Simulation summary

PET-OMat-S (machine-learned potential) predicts that hcp silver has a unit cell volume of 35.70 Å³ and a number of atoms in the cell of 2.
PET-MAD-S 1.6+D3(BJ) (machine-learned potential) gives In2SeS (R3m) a unit cell volume (hexagonal axes, 12 atoms) of 332.1 Å³.
r2SCAN predicts that Ag$_2$CdZrO$_4$ (I$\bar{4}$, No. 82) has a cell volume of 263.5 Å³ and a number of atoms in the cell of 16.
PBE predicts that RbAu$_5$ (P6/mmm, No. 191) has a unit-cell volume of 136.3 Å³, a number of atoms in the cell of 6 and a volume per atom of 22.72 Å³.
PET-OMat-S (machine-learned potential) gives tetragonal perovskite PTO a volume of the unit cell of 70.22 Å³ and a number of formula units Z of 1.
PBE gives ditantalum silicide (I4/mcm, No. 140) a conventional cell volume of 194.9 Å³, a number of atoms in the cell of 12 and a volume per atom of 16.24 Å³.
OFR2 gives Mg$_2$Zn$_4$Se$_3$Te$_3$ (P3m1, No. 156) a unit cell volume (Z = 1) of 315.4 Å³ and a volume per atom of 26.29 Å³.
r2SCAN gives LiTbMgHg4 (I-4m2) a cell volume V (14 atoms) of 298.1 Å³.
LDA predicts that PdIn$_2$ (Fm$\bar{3}$m, No. 225) has a volume of the unit cell of 247.5 Å³ and a number of formula units Z of 4.
HISS gives Co$_2$SbAsS$_2$ (P2$_1$, No. 4) a unit-cell volume of 183.5 Å³, a number of formula units Z of 2 and a volume per atom of 15.29 Å³.
r2SCAN predicts that Cs$_2$MgI$_3$Br (Immm, No. 71) has a cell volume V of 611.2 Å³, a number of atoms in the cell of 14 and a volume per atom of 43.66 Å³.
HSE06 gives Ca3Ga2N4 (C2/c) a volume of the unit cell (36 atoms) of 491.4 Å³ and a volume per atom of 13.65 Å³.
PBE gives wurtzite InP (P63mc) a unit cell volume (4 atoms) of 105.7 Å³.
PBEsol gives GdRuGe$_2$ (P2$_1$/m, No. 11) a volume of the conventional unit cell (Z = 2) of 152.9 Å³.
r2SCANh predicts that CuHg$_{12}$Cd$_{11}$O$_{24}$ (C2/m, No. 12) has a volume of the conventional unit cell (Z = 2) of 1475 Å³.
PBEsol predicts that platinum digermanide (Fm$\bar{3}$m, No. 225) has a unit cell volume (Z = 4) of 215.9 Å³.
r2SCAN+D3(BJ) predicts that Mo3ReS5Se3 (P3m1, #156) has a volume of the conventional unit cell of 224.1 Å³ and a number of formula units Z of 1.
PET-OMat-S+D3(BJ) (machine-learned potential) predicts that HgZn$_2$SSe$_2$ (Imm2, No. 44) has a cell volume V of 283.8 Å³, a number of formula units Z of 2 and a volume per atom of 23.65 Å³.
HSE06 predicts that C11b Cr$_2$Al (I4/mmm, No. 139) has a conventional cell volume of 73.21 Å³, a number of formula units Z of 2 and a volume per atom of 12.20 Å³.
PBEsol predicts that GaBiS$_4$ (Cmmm, No. 65) has a volume of the unit cell of 272.8 Å³ and a number of atoms in the cell of 12.
r2SCAN+rVV10 gives Ba2CaB2N4 (C2/m) a unit cell volume of 912.1 Å³, a number of formula units Z of 6 and a volume per atom of 16.89 Å³.
PBE+U predicts that Tl$_2$In$_2$V$_2$O$_7$ (P$\bar{3}$m1, No. 164) has a volume of the unit cell (13 atoms) of 247.0 Å³ and a volume per atom of 19.00 Å³.
r2SCAN+U predicts that Li$_4$Ni$_3$FeO$_8$ (P$\bar{1}$, No. 2) has a cell volume V of 137.1 Å³ and a number of atoms in the cell of 16.
r2SCAN+rVV10 predicts that SiSn (P3m1) has a unit cell volume of 215.2 Å³ and a number of formula units Z of 4.
PET-OMat-S (machine-learned potential) predicts that Ga$_3$AlP$_2$As$_2$ (R3m, No. 160) has a cell volume V (hexagonal axes) of 534.3 Å³ and a number of formula units Z of 3.
PBEsol gives Au4Ag2Cd2Sn (C2/m) a unit cell volume of 334.3 Å³, a number of formula units Z of 2 and a volume per atom of 18.57 Å³.
PBEsol predicts that Ti$_2$NbVSi$_4$ (Pmmm, No. 47) has a volume of the unit cell (Z = 1) of 113.2 Å³.
LDA predicts that HfSn$_3$O$_6$ (P4/mmm, No. 123) has a unit-cell volume of 133.3 Å³, a number of atoms in the cell of 10 and a volume per atom of 13.33 Å³.
r2SCAN predicts that U$_3$B$_2$C$_4$ (Immm, No. 71) has a volume of the conventional unit cell (18 atoms) of 219.8 Å³ and a volume per atom of 12.21 Å³.
r2SCAN gives CdPtRh2O6 (Cmmm) a cell volume V of 228.8 Å³, a number of atoms in the cell of 20 and a volume per atom of 11.44 Å³.
r2SCAN+rVV10 gives Ge$_2$Sb$_2$S$_5$ (P$\bar{3}$m1, No. 164) a unit cell volume of 205.4 Å³, a number of formula units Z of 1 and a volume per atom of 22.82 Å³.
HSE06 gives Mn$_4$Pt$_4$BiSb$_3$ (P$\bar{4}$3m, No. 215) a cell volume V of 247.1 Å³, a number of formula units Z of 1 and a volume per atom of 20.59 Å³.